Task: estimate the HSE result for the (001) surface of Co2SnGe (P21/c) (5.4 Å film).
Answer: calculated band-gap energy 0.00 eV

Task: estimate the OFR2 result for orthorhombic Hf<sub>2</sub>TiN (Cmmm).
Answer: calculated band-gap energy 0.00 eV

Q: What does HSE give for HoS2 (P-1) (remark: 4f levels left out)?
A: The calculated band-gap energy is 3.04 eV.

Q: What does r²SCAN give for tetragonal K<sub>2</sub>MgSiS<sub>4</sub> (I-42m)?
A: The calculated band-gap energy is 4.26 eV.

Q: What does HSE give for monoclinic BiFe<sub>6</sub>O<sub>2</sub>(PO<sub>4</sub>)<sub>6</sub> (Pm)?
A: The calculated band-gap energy is 0.00 eV.

Task: estimate the GGA-PBEsol result for rhombohedral CdHg<sub>2</sub>Zn<sub>2</sub>Se<sub>5</sub> (R3m).
Answer: calculated band-gap energy 0.00 eV

Task: estimate the HSE result for K2Mg(CO3)2·4H2O (P21/c).
Answer: calculated band-gap energy 6.79 eV

Task: estimate the N12-SX result for tetragonal Ga<sub>4</sub>P<sub>2</sub>AsSb (I-4).
Answer: calculated band-gap energy 1.65 eV